First-principles data

[HSE06+SOC] Ba2InGaS5 in #36, free carriers (electrons): Seebeck coefficient (1e+18 cm⁻³ doping, 300 K) = -514 uV/K, Seebeck coefficient (1e+19 cm⁻³ doping, 300 K) = -317 uV/K, Seebeck coefficient (1e+20 cm⁻³ doping, 300 K) = -130 uV/K, Seebeck coefficient (1e+21 cm⁻³ doping, 300 K) = -24 uV/K
[HSE06+SOC] Na3MoO3N in #31, holes (remark: The holes are so heavy that they may hop rather than move in bands, which the calculation assumes): Seebeck coefficient (1e+18 cm⁻³ doping, 300 K) = 826 uV/K, Seebeck coefficient (1e+19 cm⁻³ doping, 300 K) = 627 uV/K, Seebeck coefficient (1e+20 cm⁻³ doping, 300 K) = 430 uV/K, Seebeck coefficient (1e+21 cm⁻³ doping, 300 K) = 239 uV/K